PET-OMat-S (machine-learned potential) predicts that Li2 Mn3 Te4 (Cm) has a unit cell volume (Z = 2) of 500.3 Å³ and a volume per atom of 27.79 Å³.
MACE-MPA-0 (machine-learned potential) gives wolframite-type ScTaO4 (P2/c) a unit cell volume (12 atoms) of 143.7 Å³.
r2SCAN+D3(BJ) predicts that moschelite (dimercury diiodide) has a volume of the conventional unit cell (8 atoms) of 287.1 Å³.
r²SCAN gives Cr1 Mn2 Rb2 S4 (Ima2) a unit-cell volume of 875.2 Å³ and a number of formula units Z of 4.
r²SCAN predicts that Bi1 S6 Y3 (P21/m) has a volume of the conventional unit cell of 480.4 Å³ and a number of atoms in the cell of 20.
GGA-PBEsol gives Ga2 Gd1 (P6/mmm) a unit cell volume of 61.82 Å³ and a number of formula units Z of 1.
rev-vdW-DF2 predicts that aleksite (PbBi2Te2S2) has a unit cell volume (hexagonal axes) of 634.8 Å³ and a number of atoms in the cell of 21.
r²SCAN gives B4 Mo1 Ta1 (Immm) a volume of the unit cell of 107.0 Å³ and a number of formula units Z of 2.
vdW-DF-cx gives Bi4Si3O12 (I-43d) a unit-cell volume (Z = 4) of 1085 Å³.
r2SCAN+SOC predicts that Ag1 C2 Ga1 V4 (P-6m2) has a volume of the conventional unit cell of 97.03 Å³, a number of atoms in the cell of 8 and a volume per atom of 12.13 Å³.
PET-OMAD-S (machine-learned potential) gives Si2 Ta1 Ti1 (P-6m2) a volume of the unit cell of 60.47 Å³, a number of atoms in the cell of 4 and a volume per atom of 15.12 Å³.
r²SCAN predicts that C2 Hf3 N2 Nb1 (R-3m) has a unit cell volume (hexagonal axes, 24 atoms) of 282.0 Å³.
r²SCAN predicts that Bi1 O6 Sr2 V1 (Cmc21) has a unit-cell volume of 661.6 Å³ and a number of atoms in the cell of 40.
LAK gives Pb3ZrSn2O9 (Pmm2) a unit cell volume of 216.6 Å³, a number of formula units Z of 1 and a volume per atom of 14.44 Å³.
PET-OMat-S (machine-learned potential) gives Mg1 O10 Sn4 Zn1 (Amm2) a volume of the conventional unit cell of 434.8 Å³ and a number of formula units Z of 2.
mBEEF gives Cs2NaFeCl6 double perovskite (Fm-3m) a cell volume V (40 atoms) of 1149 Å³ and a volume per atom of 28.71 Å³.
LDA predicts that Ag3 As2 Cs2 Rb1 (R-3m) has a unit cell volume (hexagonal axes, Z = 3) of 708.4 Å³.
r2SCAN+rVV10 predicts that Al4 Bi4 Sc1 (P2/m) has a volume of the conventional unit cell (72 atoms) of 1845 Å³.
GGA-PBEsol gives Mg1 N1 O1 Sc1 (P4/mmm) a unit cell volume (Z = 1) of 41.94 Å³.
r²SCAN gives Ti5Nb2O14 (Cmmm) a volume of the conventional unit cell (Z = 4) of 912.2 Å³ and a volume per atom of 10.86 Å³.
SG4 predicts that Co1 La1 Sn4 (Cmcm) has a conventional cell volume (Z = 4) of 545.9 Å³ and a volume per atom of 22.75 Å³.
r²SCAN predicts that Li2 S1 Se1 Zn1 (R3m) has a unit-cell volume (hexagonal axes) of 285.0 Å³ and a number of formula units Z of 3.
r²SCAN predicts that Cs3RbAu2P2 (Pm) has a unit cell volume of 274.6 Å³, a number of formula units Z of 1 and a volume per atom of 34.32 Å³.
SOGGA11 predicts that Sc2 Se1 Sn1 (Cmcm) has a conventional cell volume (16 atoms) of 366.2 Å³.
GGA-PBEsol gives fcc elemental ruthenium a volume of the unit cell of 53.46 Å³ and a number of atoms in the cell of 4.
MACE-MPA-0 (machine-learned potential) predicts that Ga2Al3Sb4P (Cm) has a conventional cell volume (20 atoms) of 555.7 Å³.
r²SCAN gives BiScO3 (bismuth scandium oxide) (P3m1) a conventional cell volume of 66.47 Å³ and a number of formula units Z of 1.
r²SCAN gives K2LiVO4 (C2/m) a cell volume of 480.6 Å³ and a number of atoms in the cell of 32.
TM gives Hf2 In1 Zr1 (P4/mmm) a unit cell volume (Z = 1) of 87.57 Å³.
PBE+D3(BJ) gives NbPtS4 (P2/m) a unit cell volume of 113.2 Å³, a number of atoms in the cell of 6 and a volume per atom of 18.86 Å³.
r²SCAN gives Pd1 Ru1 Si2 Y1 (I-4m2) a cell volume V of 165.3 Å³, a number of formula units Z of 2 and a volume per atom of 16.53 Å³.
PET-OMat-S (machine-learned potential) predicts that La1 Ni1 Rh1 Sb1 Sn1 (P4/nmm) has a unit cell volume of 209.1 Å³, a number of formula units Z of 2 and a volume per atom of 20.91 Å³.